Computed values

r2SCAN gives the manganese iron boride MnFeB2 (Pmn21) (remark: metallic, and in good metals electrons carry most of the heat) a bulk over shear modulus of 1.26, a longitudinal sound speed of 8.36 km/s, a transverse sound speed of 5.20 km/s, a mean sound speed of 5.73 km/s, a Debye temperature of 844 K and a minimum lattice thermal conductivity of 2.6 W/(m K).
HSE06 gives AuZn4LiSi4F30 (P-1) a calculated band gap with spin-orbit coupling of 3.69 eV.
PBEsol predicts that SrPb3S4 (R-3m) (-0.5% uniaxial strain along [1-100]) has a lowest optical phonon at the zone centre (negative if imaginary) of 37.46 cm⁻¹.
MS0 predicts that the mercury zinc sulfide HgZn2S3 (R3m) has an energy of formation of -0.56 eV per atom.
r2SCAN predicts that the strontium platinum gallium germanide SrPtGa2Ge (Imm2) has an absorption of a small sphere in water (400 to 700 nm) of 14 μm²/μm³ and an absorption of a small sphere in water (700 to 1350 nm) of 6.8 μm²/μm³.
HSE06 with spin–orbit coupling gives the Al0.4375Ga0.5625N–In0.0625Al0.6875Ga0.25N heterointerface, strained to AlN (10−10) an electron barrier from the first layer into the second of 0.027 eV, a calculated first layer's gap of 4.329 eV and a calculated second layer's gap of 4.415 eV.
r2SCAN gives double perovskite HoBa2SbO6 an electron Frohlich coupling of 2.08, an electron polaron binding of 119 meV, an electron polaron mass of 0.59 m_e, a hole Frohlich coupling of 4.71, a hole polaron binding of 280 meV and a hole polaron mass of 8.0 m_e.
r2SCAN predicts that the (010) facet of yttrium thorium arsenide Y3ThAs4 (Cmmm) has a surface energy of 0.79 J/m².
r2SCAN predicts that the Hf-Ag-Au compound HfAgAu (I4mm) has a field gradient's asymmetry (Hf) of 0.00 and a field gradient's asymmetry (Ag) of 0.00.
ωB97X predicts that K2NiF4-type dicalcium silicate (+3% biaxial strain in the (100) plane, other dimensions held) has a calculated smallest direct gap of 11.88 eV.
r2SCAN gives Ca2O2F2 (C2/m) a bulk modulus of 94 GPa.
r2SCAN+rVV10 gives Na (110)/La2BiO2 (101) a work of separation of 1.06 J/m², a shortest distance across of 2.21 Å and a contact potential of -0.241 eV.
WC gives the Rh-Ag-Pt-Al compound RhAgPtAl5 (P3m1) a density of states within about 0.2 eV of the Fermi level of 0.210 states/eV per atom.
rMS-RPBEl gives NiSi2P3 (Imm2) (+1.5% uniaxial strain along [001]) a calculated band gap of 0.00 eV.
r2SCAN+U predicts that AlMoO(PO4)2 (P4/ncc) has a bulk over shear modulus of 0.94, a longitudinal sound speed of 4.97 km/s, a transverse sound speed of 3.29 km/s, a mean sound speed of 3.60 km/s, a Debye temperature of 456 K and a minimum lattice thermal conductivity of 1.2 W/(m K).
r2SCAN predicts that Li3Zn2 (R-3m) has a permittivity at 633 nm (ε1) of -15 and a permittivity at 633 nm (ε2) of 7.2.
r2SCAN+rVV10 gives the uranium ruthenium silicide URu2Si2 (I4/mmm) a net moment of 0.46 μB per atom.
r2SCAN+rVV10 gives BiCl2F (Immm) a mean electron mass of 0.73 electron masses.
HSE06 predicts that beta-molybdenum disilicide (-1% uniaxial strain along [11-20]) has a lattice constant c of 6.570 Å, a density of 6.437 g/cm³, a mean distance to the nearest neighbour of 2.546 Å, a shortest distance from Si to its first shell of neighbours of 2.540 Å, a longest distance from Si to its first shell of neighbours of 2.665 Å and a mean transverse strain of 0.188 %. Measurements on unstrained MoSi2 (CrSi2 type (C40), high-temperature, P6222) find c = 6.559 Å. Measurements on unstrained MoSi2 (β, CrSi2 type, P6222) find a density of 6.32 g/cm³.
BLYP predicts that ordered Cd0.25Hg0.75S (P-43m) has a shear modulus (Hill average) of 15.60 GPa, a Young's modulus (Hill average) of 41.65 GPa, an elastic constant C11 of 53.55 GPa, an elastic constant C12 of 36.37 GPa, an elastic constant C44 of 23.24 GPa and a Poisson's ratio (Hill average) of 0.335.
r2SCAN+rVV10 predicts that the lithium beryllium antimonide LiBeSb (P63mc) has an energy of formation of -0.33 eV per atom.
r2SCAN+U gives the (201) surface of Mg4MnO5 (C2/m) (ending in half a plane of Mn over O) a moment within spheres of topmost atoms (Mn) of 3.82 μB.
r2SCAN predicts that the Ag-Zn-Al compound Ag6ZnAl2 (C2/c) has a resistivity times mean free path along worst axis of 13.3 ×10⁻¹⁶ Ω m².
r2SCAN predicts that Ce4Ni3Ga16 (P4/mmm) has a shear modulus of 55 GPa and a Young's modulus of 135 GPa.